Computed values

FeMn2MgC (space group P4/mmm)
functional: r2SCAN
unscreened plasma frequency: 2.16 eV
Fermi-surface rms average of v_F: 2.15 ×10⁵ m/s
ρλ: 25.0 ×10⁻¹⁶ Ω m²
smallest principal plasma frequency: 2.10 eV
ω_p,max: 2.19 eV
product of resistivity and electron mean free path along the most favourable axis: 24.7 ×10⁻¹⁶ Ω m²